Simulation summary

1. TbMoO4Cl [C2/m], holes: r2SCAN+SOC Seebeck coefficient at 300 K (doping 1e+18 per cm³) 719 μV/K, Seebeck coefficient at 300 K (doping 1e+19 per cm³) 520 μV/K, Seebeck coefficient at 300 K (doping 1e+20 per cm³) 320 μV/K, Seebeck coefficient at 300 K (doping 1e+21 per cm³) 110 μV/K
2. BaIn2(P2O7)2 [C2/c], holes: r2SCAN+SOC (remark: The holes are so heavy that they may hop rather than move in bands, which the calculation assumes) Seebeck coefficient at 300 K (doping 1e+18 per cm³) 709 μV/K, Seebeck coefficient at 300 K (doping 1e+19 per cm³) 511 μV/K, Seebeck coefficient at 300 K (doping 1e+20 per cm³) 314 μV/K, Seebeck coefficient at 300 K (doping 1e+21 per cm³) 125 μV/K
3. ordered CdTe0.5Se0.5 [P3m1], holes: r2SCAN+SOC (remark: The undoped crystal's own electrons and holes change the coefficient by 10 μV/K or more up to 10¹⁸ per cm³ at 600 K and up to 10¹⁹ at 900 K, and the second set's often at heavier doping and lower temperature too. Those values, of which some even have their sign reversed, hang on the gap, and on giving electrons and holes the same relaxation time. r2SCAN usually makes a gap too narrow. HSE06 gives these bands a gap of 0.78 eV) Seebeck coefficient at 300 K (doping 1e+18 per cm³) 396 μV/K, Seebeck coefficient at 300 K (doping 1e+19 per cm³) 211 μV/K, Seebeck coefficient at 300 K (doping 1e+20 per cm³) 84 μV/K, Seebeck coefficient at 300 K (doping 1e+21 per cm³) 26 μV/K
4. Hf2ON2 [I4/mmm], electron transport: r2SCAN+SOC Seebeck coefficient at 300 K (doping 1e+18 per cm³) -495 μV/K, Seebeck coefficient at 300 K (doping 1e+19 per cm³) -299 μV/K, Seebeck coefficient at 300 K (doping 1e+20 per cm³) -113 μV/K, Seebeck coefficient at 300 K (doping 1e+21 per cm³) -14 μV/K
5. NbSbO4 [Pna2_1], electron transport: HSE06+SOC Seebeck coefficient at 300 K (doping 1e+18 per cm³) -731 μV/K, Seebeck coefficient at 300 K (doping 1e+19 per cm³) -533 μV/K, Seebeck coefficient at 300 K (doping 1e+20 per cm³) -337 μV/K, Seebeck coefficient at 300 K (doping 1e+21 per cm³) -151 μV/K
6. Ti3SnO8 [P2], holes: HSE06+SOC Seebeck coefficient at 300 K (doping 1e+18 per cm³) 669 μV/K, Seebeck coefficient at 300 K (doping 1e+19 per cm³) 472 μV/K, Seebeck coefficient at 300 K (doping 1e+20 per cm³) 284 μV/K, Seebeck coefficient at 300 K (doping 1e+21 per cm³) 138 μV/K
7. Mg7SiN6 [Ibam], holes: HSE06+SOC Seebeck coefficient at 300 K (doping 1e+18 per cm³) 516 μV/K, Seebeck coefficient at 300 K (doping 1e+19 per cm³) 320 μV/K, Seebeck coefficient at 300 K (doping 1e+20 per cm³) 145 μV/K, Seebeck coefficient at 300 K (doping 1e+21 per cm³) 68 μV/K
8. Ca3N2 [C2/m], electron transport: r2SCAN+SOC Seebeck coefficient at 300 K (doping 1e+18 per cm³) -347 μV/K, Seebeck coefficient at 300 K (doping 1e+19 per cm³) -163 μV/K, Seebeck coefficient at 300 K (doping 1e+20 per cm³) -47 μV/K
9. NASICON-type AgSn2(PO4)3, electron transport: HSE06+SOC Seebeck coefficient at 300 K (doping 1e+18 per cm³) -380 μV/K, Seebeck coefficient at 300 K (doping 1e+19 per cm³) -192 μV/K, Seebeck coefficient at 300 K (doping 1e+20 per cm³) -57 μV/K
10. LiH2AsO4 [Pna21], holes: r2SCAN+SOC (remark: The holes are so heavy that they may hop rather than move in bands, which the calculation assumes) Seebeck coefficient at 300 K (doping 1e+18 per cm³) 807 μV/K, Seebeck coefficient at 300 K (doping 1e+19 per cm³) 609 μV/K, Seebeck coefficient at 300 K (doping 1e+20 per cm³) 410 μV/K, Seebeck coefficient at 300 K (doping 1e+21 per cm³) 215 μV/K
11. Ba3SnO4 [Pmn2_1], holes: HSE06+SOC Seebeck coefficient at 300 K (doping 1e+18 per cm³) 528 μV/K, Seebeck coefficient at 300 K (doping 1e+19 per cm³) 332 μV/K, Seebeck coefficient at 300 K (doping 1e+20 per cm³) 151 μV/K, Seebeck coefficient at 300 K (doping 1e+21 per cm³) 44 μV/K
12. Nb3Sb2Te5 [I-43m], electrons: r2SCAN+SOC (remark: The undoped crystal's own electrons and holes change the coefficient by 10 μV/K or more up to 10¹⁹ per cm³ at 900 K, and the second set's often at heavier doping and lower temperature too. Those values hang on the gap, and on giving electrons and holes the same relaxation time. r2SCAN usually makes a gap too narrow. HSE06 gives these bands a gap of 1.17 eV) Seebeck coefficient at 300 K (doping 1e+18 per cm³) -534 μV/K, Seebeck coefficient at 300 K (doping 1e+19 per cm³) -345 μV/K, Seebeck coefficient at 300 K (doping 1e+20 per cm³) -194 μV/K, Seebeck coefficient at 300 K (doping 1e+21 per cm³) -67 μV/K
13. stannite Cu2ZnSiS4 [I-42m], holes: HSE06+SOC Seebeck coefficient at 300 K (doping 1e+18 per cm³) 553 μV/K, Seebeck coefficient at 300 K (doping 1e+19 per cm³) 356 μV/K, Seebeck coefficient at 300 K (doping 1e+20 per cm³) 175 μV/K, Seebeck coefficient at 300 K (doping 1e+21 per cm³) 80 μV/K
14. SrSF [Cmce], electron transport: HSE06+SOC Seebeck coefficient at 300 K (doping 1e+18 per cm³) -748 μV/K, Seebeck coefficient at 300 K (doping 1e+19 per cm³) -550 μV/K, Seebeck coefficient at 300 K (doping 1e+20 per cm³) -351 μV/K, Seebeck coefficient at 300 K (doping 1e+21 per cm³) -147 μV/K
15. SrWO4 [P4/nbm], holes: r2SCAN+SOC Seebeck coefficient at 300 K (doping 1e+18 per cm³) 801 μV/K, Seebeck coefficient at 300 K (doping 1e+19 per cm³) 603 μV/K, Seebeck coefficient at 300 K (doping 1e+20 per cm³) 406 μV/K, Seebeck coefficient at 300 K (doping 1e+21 per cm³) 213 μV/K
16. HfCuGe [I4/mmm], holes: r2SCAN+SOC (remark: The undoped crystal's own electrons and holes change the coefficient by 10 μV/K or more up to 10²¹ per cm³ at 300 K, up to 10²¹ at 600 K and up to 10²¹ at 900 K, and the second set's often at heavier doping and lower temperature too. Those values hang on the overlap, and on giving electrons and holes the same relaxation time. HSE06 gives these bands no gap) Seebeck coefficient at 300 K (doping 1e+18 per cm³) 0 μV/K, Seebeck coefficient at 300 K (doping 1e+19 per cm³) 0 μV/K, Seebeck coefficient at 300 K (doping 1e+20 per cm³) 0 μV/K, Seebeck coefficient at 300 K (doping 1e+21 per cm³) 0 μV/K
17. SiAs4Te7 [P-3m1], holes: HSE06+SOC Seebeck coefficient at 300 K (doping 1e+18 per cm³) 367 μV/K, Seebeck coefficient at 300 K (doping 1e+19 per cm³) 357 μV/K, Seebeck coefficient at 300 K (doping 1e+20 per cm³) 176 μV/K
18. HfGeO4 [I4_1/amd], electron transport: HSE06+SOC Seebeck coefficient at 300 K (doping 1e+18 per cm³) -396 μV/K, Seebeck coefficient at 300 K (doping 1e+19 per cm³) -207 μV/K, Seebeck coefficient at 300 K (doping 1e+20 per cm³) -66 μV/K
19. Y3Si6N11 [P4bm], electrons: HSE06+SOC Seebeck coefficient at 300 K (doping 1e+18 per cm³) -652 μV/K, Seebeck coefficient at 300 K (doping 1e+19 per cm³) -454 μV/K, Seebeck coefficient at 300 K (doping 1e+20 per cm³) -261 μV/K, Seebeck coefficient at 300 K (doping 1e+21 per cm³) -91 μV/K
20. MgV2O6 [C2/c], electron transport: r2SCAN+SOC (remark: The electrons are so heavy that they may hop rather than move in bands, which the calculation assumes) Seebeck coefficient at 300 K (doping 1e+18 per cm³) -774 μV/K, Seebeck coefficient at 300 K (doping 1e+19 per cm³) -576 μV/K, Seebeck coefficient at 300 K (doping 1e+20 per cm³) -378 μV/K, Seebeck coefficient at 300 K (doping 1e+21 per cm³) -184 μV/K
21. Na5Zr2F13 [C2/m], holes: r2SCAN+SOC (remark: The holes are so heavy that they may hop rather than move in bands, which the calculation assumes) Seebeck coefficient at 300 K (doping 1e+18 per cm³) 789 μV/K, Seebeck coefficient at 300 K (doping 1e+19 per cm³) 591 μV/K, Seebeck coefficient at 300 K (doping 1e+20 per cm³) 392 μV/K, Seebeck coefficient at 300 K (doping 1e+21 per cm³) 191 μV/K
22. GeAsTe3 [P-31m], holes: r2SCAN+SOC (remark: The undoped crystal's own electrons and holes change the coefficient by 10 μV/K or more up to 10¹⁹ per cm³ at 600 K and up to 10²⁰ at 900 K, and the second set's often at heavier doping and lower temperature too. Those values, of which some even have their sign reversed, hang on the gap, and on giving electrons and holes the same relaxation time. r2SCAN usually makes a gap too narrow. HSE06 gives these bands a gap of 0.53 eV) Seebeck coefficient at 300 K (doping 1e+18 per cm³) 543 μV/K, Seebeck coefficient at 300 K (doping 1e+19 per cm³) 346 μV/K, Seebeck coefficient at 300 K (doping 1e+20 per cm³) 155 μV/K, Seebeck coefficient at 300 K (doping 1e+21 per cm³) 34 μV/K
23. AuScSnTe3 [P2_1/m], holes: r2SCAN+SOC (remark: The undoped crystal's own electrons and holes change the coefficient by 10 μV/K or more up to 10¹⁹ per cm³ at 600 K and up to 10²⁰ at 900 K, and the second set's often at heavier doping and lower temperature too. Those values hang on the gap, and on giving electrons and holes the same relaxation time. r2SCAN usually makes a gap too narrow. HSE06 gives these bands a gap of 0.54 eV) Seebeck coefficient at 300 K (doping 1e+18 per cm³) 500 μV/K, Seebeck coefficient at 300 K (doping 1e+19 per cm³) 313 μV/K, Seebeck coefficient at 300 K (doping 1e+20 per cm³) 129 μV/K, Seebeck coefficient at 300 K (doping 1e+21 per cm³) 20 μV/K
24. SrCu2F8 [I422], electron transport: HSE06+SOC (remark: The electrons are so heavy that they may hop rather than move in bands, which the calculation assumes) Seebeck coefficient at 300 K (doping 1e+18 per cm³) -738 μV/K, Seebeck coefficient at 300 K (doping 1e+19 per cm³) -540 μV/K, Seebeck coefficient at 300 K (doping 1e+20 per cm³) -342 μV/K, Seebeck coefficient at 300 K (doping 1e+21 per cm³) -149 μV/K